Calculated properties

Within r2SCAN + SOC, Mn2VF6 [P42/mnm] is found to have an orbital moments (spins along c, V) of -0.026 μB and an orbital moments (spins along a, V) of -0.027 μB.
VBaSeS2 [Amm2, no. 38] was studied in r2SCAN + SOC, where its orbital moments (spins along a, V) equals -0.036 μB and its orbital moments (spins along b, V) equals -0.018 μB.
Ir2RhNi2 [P-3m1, no. 164] was studied in r2SCAN + SOC, where its orbital moments (spins along c, Ni) equals 0.054 μB, its orbital moments (spins along c, Ir) equals -0.009 μB and its orbital moments (spins along a, Ir) equals 0.000 μB.
Within r2SCAN + SOC, CuRhFe2 [P4/mmm, no. 123] is found to have an orbital moments (spins along a, Cu) of 0.009 μB.